r2SCAN + SOC run on SrMnPtO6 [P312] (remark: may be wrong, to judge by measurements) finished: orbital moments (spins along c, Mn) = -0.042 μB, orbital moments (spins along c, Pt) = 0.045 μB, orbital moments (spins along c, O) = 0.012 μB, orbital moments (spins along [1 −1 0], Mn) = -0.035 μB, orbital moments (spins along [1 −1 0], Pt) = 0.126 μB, orbital moments (spins along [1 −1 0], O) = 0.016 μB
r2SCAN+rVV10 run on Hg2OCl [C2/c] finished: electrons per atom (filled shells, Hg 5d) = 9.8, band centre from the valence band top (filled shells, Hg 5d) = -5.64 eV, electrons per atom (filled shells, O 2p) = 5.1, band centre from the valence band top (filled shells, O 2p) = -2.65 eV, electrons per atom (filled shells, Cl 3p) = 5.7, band centre from the valence band top (filled shells, Cl 3p) = -2.19 eV
r2SCAN run on LiNbO2 [P63/mmc] finished: strongest Raman line = 448 cm-1, strongest Raman line percent of area = 82, strongest Raman line efficiency = 2500 ×10⁻⁹ per cm per sr, total Raman efficiency = 3100 ×10⁻⁹ per cm per sr, mean electronic permittivity = 8.26
r2SCAN run on K5Pr4Si4O16F [I-4] finished: powder d = 0.16 pm/V, largest d with pump and harmonic polarised alike = 0.21 pm/V, Miller ratio = 0.017 pm/V
r2SCAN+rVV10 run on Si–C–N–H glass (43 at.% Si, 9 at.% C, 27 at.% N and 21 at.% H, mass density 2.401 g cm⁻³) (remark: a learned potential made the glass) finished: pressure = -1.0 GPa
r2SCAN run on LaPtZnAl2 [I4mm], lattice fixed to that of SrPtZnAl2 finished: resistivity from phonons at 300 K (in the basal plane) = 20.36 μΩ cm, resistivity from phonons at 300 K (along c) = 36.23 μΩ cm, electron-phonon coupling constant λ = 0.459, electrons' mean free path at 300 K = 6.316 nm
HSE06 run on Sc2Si9B36C(20-1) surface [Cm], terminated by a half-occupied layer of Sc, with Si beneath, from the bulk band edges finished: surface electron affinity = 4.11 eV
r2SCAN+rVV10 and r2SCAN run on CdAlSbS [R3m] finished: mean longitudinal polar phonon = 32 meV
r2SCAN+rVV10 run on Rb3GeSe3 [C2/m] finished: band centre from the valence band top (filled shells, Se 4p) = -1.28 eV
r2SCAN run on diamond-cubic carbon, antimony hopping between interstitial positions, net charge 0, unpaired electrons: 1 finished: migration barrier (in all three dimensions) = 5.75 eV
PET-MAD-S 1.6 (machine-learned potential) run on Au3NbTe4 [P-43m] finished: bulk modulus = 34 GPa
r2SCAN run on KLiSe [Pnma] finished: hole mass (harmonic mean over directions) = 0.856 m_e, highest zone-centre vibration of the computed cell = 342.8 cm⁻¹
r2SCAN+rVV10 run on Mg2AuAlSe4 [I-42m] finished: field gradient Vzz (Mg) = 0.071 ×10²¹ V/m², field gradient's asymmetry (Mg) = 0.00, quadrupole coupling size (Mg) = 0.343 MHz, highest NQR line (Mg) = 0.103 MHz, field gradient Vzz (Al) = -0.25 ×10²¹ V/m², field gradient's asymmetry (Al) = 0.00
r2SCAN+rVV10 run on Ba4As2O [P21/m] finished: energy above hull = 69 meV/atom, cohesive energy = 4.29 eV/atom, density = 4.97 g/cm³
r2SCAN+rVV10 run on PtVMoS6 [Cm], at 2 GPa finished: volume = 17.1 Å³/atom
r2SCAN+rVV10 run on CsRbHgBr4 [P21/m] (remark: has imaginary modes; without LO-TO splitting) finished: highest zone-center phonon frequency = 176 cm-1
r2SCAN run on Sc4PtZnGa2 [R-3m] finished: volume = 18.4 Å³/atom
HSE06 + SOC run on sulphotsumoite (Bi3Te2S), electron carriers finished: Seebeck coefficient at 900 K (doping 1e+20 per cm³) = -28 μV/K, Seebeck coefficient at 900 K (doping 1e+21 per cm³) = -67 μV/K
r2SCAN + SOC run on dolomite-type SrSn(BO3)2 finished: r2SCAN gap with the coupling = 4.62 eV
r2SCAN+rVV10 run on Cu2TeBr6 [R-3] finished: electron mass (in the ab plane) = 0.61 m_e, electron mass (along c) = 7.0 m_e
r2SCAN+U shifted to the HSE06 gap run on Cs2KTiF6 [Immm] finished: refractive index at long wavelengths = 1.51, electronic permittivity = 2.28, refractive index at 589 nm = 1.52, birefringence at long wavelengths = 0.005, birefringence at 589 nm = 0.005, Abbe number = 78
r2SCAN run on RhCu2 [P-3m1] finished: Neel temperature = 132 K, mean field temperature = 170 K, Curie Weiss temperature = 161 K, magnon bandwidth = 310 meV
r2SCAN run on NbPd4In [C2/m] finished: states at the Fermi level per eV per atom of its element (Nb 4d) = 1.27, states at the Fermi level per eV per atom of its element (Pd 4d) = 0.25, states at the Fermi level per eV per atom of its element (In 5s) = 0.059, states at the Fermi level per eV per atom of its element (In 5p) = 0.28
r2SCAN with HSE06 band edges run on ordered In0.5Al0.5N [Pna21], V_N center, Wyckoff position 4a (0.1, 0.15, 0.41) finished: emission width at 300 K (electron capture at charge +2) = 0.51 eV
r2SCAN run on Ba4Hg [I4/m] (remark: without LO-TO splitting) finished: highest zone-center phonon frequency = 82 cm-1
r2SCAN run on HfTiNb3 [Cmcm] finished: mean Bader charge (Hf) = 0.56 e, mean Bader charge (Ti) = 0.79 e, mean Bader charge (Nb) = -0.45 e
HSE06 run on BaMn2O4(O2)2 [Fddd] finished: theoretical least direct gap = 2.29 eV
r2SCAN run on Ta4Mo3Rh [Pmmm] finished: theoretical band gap = 0.00 eV
PBEsol run on ScAuZnIn(110) surface [F-43m], film thickness 7.0 Å (remark: doubtful) finished: density of states within about 0.2 eV of the Fermi level = 0.639 states/eV per atom
r2SCAN+rVV10 run on Ta0.71Ge0.05Te0.24O2.355 glass (remark: a learned potential made the glass) finished: Cahill-Pohl minimum thermal conductivity at 300 K = 0.71 W/(m K), Cahill-Pohl minimum thermal conductivity at high temperature = 0.76 W/(m K), longitudinal speed of sound = 3.82 km/s, transverse speed of sound = 2.13 km/s
r2SCAN run on Na6OsO6 [R-3] finished: sizes of spin moments (with spin-orbit coupling, Os) = 0.86 μB
r2SCAN run on Y2MnSn2 [C2/m] finished: sizes of spin moments (with spin-orbit coupling, Mn) = 3.87 μB